{"formula": "NiIrSi", "sg": "F4̄3m, cubic", "xc": "r²SCAN", "density [g/cm³]": 11.49, "energy above competing phases [meV/atom]": -10, "cohesive energy [eV/atom]": 6.06, "states at Fermi level [per eV per atom]": 0.39}
{"formula": "TiMoN₂", "sg": "P6₃/mmc, hexagonal", "xc": "r²SCAN", "density [g/cm³]": 7.27, "cohesive energy [eV/atom]": 6.09, "states at Fermi level [per eV per atom]": 0.434}
{"formula": "ZrTi₃As₄", "sg": "P3m1, trigonal", "xc": "r²SCAN", "density [g/cm³]": 6.14, "energy above competing phases [meV/atom]": 9, "cohesive energy [eV/atom]": 5.02, "states at Fermi level [per eV per atom]": 0.44}
{"formula": "CaFeO2", "sg": "P-421m", "xc": "r²SCAN+U", "density [g/cm³]": 4.15, "energy above competing phases [meV/atom]": 35}
{"formula": "Li₂CuVS₄", "sg": "P222, orthorhombic", "xc": "r²SCAN", "density [g/cm³]": 2.30, "energy above competing phases [meV/atom]": 11, "cohesive energy [eV/atom]": 4.01}
{"formula": "GaGe", "sg": "Cmc2₁, orthorhombic", "xc": "r²SCAN", "density [g/cm³]": 5.551, "mean distance to the nearest neighbour [Å]": 2.457, "lattice constant a [Å]": 3.029, "lattice constant b [Å]": 7.840, "lattice constant c [Å]": 7.173, "mean distance from the Ga site to its 4 nearest neighbours [Å]": 2.512}
{"formula": "Tm5In3", "sg": "P63/mcm", "xc": "r²SCAN", "density [g/cm³]": 8.95}
{"formula": "Nb₃V₂O₆", "sg": "P6₃/mcm, hexagonal", "xc": "r²SCAN+U", "density [g/cm³]": 6.48, "energy above competing phases [meV/atom]": 121, "states at Fermi level [per eV per atom]": 0.39}
{"formula": "A15 Ta", "xc": "r²SCAN", "density [g/cm³]": 16.24, "energy above competing phases [meV/atom]": 26, "cohesive energy [eV/atom]": 7.94, "states at Fermi level [per eV per atom]": 0.48, "experiment": "Ta (Im-3m): density = 16.68 g/cm³ (298 K, from structural data), cohesive energy = 782 kJ/mol (atomisation enthalpy)"}
{"formula": "Sr2(O2)F2", "sg": "C2/m", "xc": "r²SCAN+rVV10", "density [g/cm³]": 4.38, "cohesive energy [eV/atom]": 5.11}
{"formula": "Sc₂Ru₃Ir", "sg": "R3̄m, rhombohedral", "xc": "GGA-PBEsol", "density [g/cm³]": 10.14, "mean distance to the nearest neighbour [Å]": 2.697, "lattice constant a [Å]": 5.076, "lattice constant c [Å]": 12.89, "mean distance from the Ru site to its 6 nearest neighbours [Å]": 2.559}
{"formula": "Zr2TiHfN4", "sg": "P3m1", "xc": "r²SCAN", "density [g/cm³]": 8.514, "mean distance to the nearest neighbour [Å]": 2.237, "lattice constant a [Å]": 3.118, "lattice constant c [Å]": 10.77, "mean distance from the Hf site to its 6 nearest neighbours [Å]": 2.249}
{"formula": "pyrite PtP₂", "xc": "r²SCAN", "density [g/cm³]": 9.111, "mean distance to the nearest neighbour [Å]": 2.252, "lattice constant a [Å]": 5.722, "mean distance from the P site to its 4 nearest neighbours [Å]": 2.347, "experiment": "density = 9.238 g/cm³ (300 K), a = 5.694 Å (C2, powder, X-ray diffraction)"}
{"formula": "FeB-type HfSi", "sg": "Pnma, orthorhombic", "xc": "r²SCAN", "density [g/cm³]": 10.14, "energy above competing phases [meV/atom]": -85, "cohesive energy [eV/atom]": 6.41, "states at Fermi level [per eV per atom]": 0.19, "experiment": "density = 10.27 g/cm³ (FeB type)"}
{"formula": "Zn₈TeSe₇", "sg": "F4̄3m, cubic", "xc": "r²SCAN", "density [g/cm³]": 5.33, "energy above competing phases [meV/atom]": 13, "cohesive energy [eV/atom]": 2.79}
{"formula": "Rb3ZrS3", "sg": "C2/m", "xc": "r²SCAN+rVV10", "density [g/cm³]": 3.17, "energy above competing phases [meV/atom]": 45, "cohesive energy [eV/atom]": 4.05}
{"formula": "Sc₂Co₃Ga", "sg": "P6₃/mmc, hexagonal", "xc": "r²SCAN", "density [g/cm³]": 6.41}
{"formula": "Sr₃Ag", "sg": "Cmcm, orthorhombic", "xc": "r²SCAN", "density [g/cm³]": 3.56}
{"formula": "LaNiGeH", "sg": "P4/nmm, tetragonal", "xc": "r²SCAN", "density [g/cm³]": 6.83, "energy above competing phases [meV/atom]": -32, "cohesive energy [eV/atom]": 4.45, "states at Fermi level [per eV per atom]": 0.58}
{"formula": "La2NiInO6", "sg": "P63/mcm", "xc": "r²SCAN+U", "density [g/cm³]": 5.67, "energy above competing phases [meV/atom]": 330, "states at Fermi level [per eV per atom]": 0.30}
{"formula": "Li₂Ca₅MgSc₄O₁₁", "sg": "R3m, rhombohedral", "xc": "r²SCAN", "density [g/cm³]": 3.36, "energy above competing phases [meV/atom]": 137, "cohesive energy [eV/atom]": 5.69, "states at Fermi level [per eV per atom]": 0.26}
{"formula": "GeV₄Se₈", "sg": "I4̄m2, tetragonal", "xc": "r²SCAN", "density [g/cm³]": 5.38, "experiment": "GeV4Se8 (cubic, F-43m): density = 5.787 g/cm³ (calculated from X-ray cell)"}
{"formula": "Ta5V", "sg": "Cmmm", "xc": "r²SCAN", "density [g/cm³]": 15.1}
{"formula": "InS", "sg": "I4/mmm", "xc": "r²SCAN", "density [g/cm³]": 5.46, "energy above competing phases [meV/atom]": 44, "cohesive energy [eV/atom]": 3.34, "experiment": "InS (Pnnm): density = 5.18 g/cm³"}
{"formula": "Cd2ZnSe3", "sg": "Imm2", "xc": "r²SCAN", "density [g/cm³]": 5.48, "energy above competing phases [meV/atom]": 9, "cohesive energy [eV/atom]": 2.65}
{"formula": "Ba2IrGa7", "sg": "P-4m2", "xc": "r²SCAN", "density [g/cm³]": 7.28}
{"formula": "GaNbMoO₇", "sg": "Cc, monoclinic", "xc": "r²SCAN+rVV10", "density [g/cm³]": 5.44, "energy above competing phases [meV/atom]": 27, "cohesive energy [eV/atom]": 5.96}
{"formula": "Ga₅BP₆", "sg": "Pmm2, orthorhombic", "xc": "r²SCAN", "density [g/cm³]": 4.044, "mean distance to the nearest neighbour [Å]": 2.231, "lattice constant a [Å]": 3.738, "lattice constant b [Å]": 11.27, "lattice constant c [Å]": 5.315, "mean distance from the P site to its first shell of neighbours [Å]": 2.281}
{"formula": "amorphous Ga23Se70Te7", "xc": "r²SCAN+rVV10", "remark": "a learned potential made the glass", "density [g/cm³]": 4.64}
{"formula": "CsNaSe", "sg": "P4/nmm, tetragonal", "xc": "r²SCAN+rVV10", "density [g/cm³]": 3.97, "energy above competing phases [meV/atom]": -53, "cohesive energy [eV/atom]": 2.88}
{"formula": "B₆Co₂₇Fe₄₉Ta₁₈ glass", "xc": "r²SCAN", "remark": "a learned potential made the glass", "density [g/cm³]": 10.3}
{"formula": "Cu₃GaS₄", "sg": "I4̄2m, tetragonal", "xc": "r²SCAN", "density [g/cm³]": 4.50, "energy above competing phases [meV/atom]": 0, "cohesive energy [eV/atom]": 3.80, "states at Fermi level [per eV per atom]": 0.73}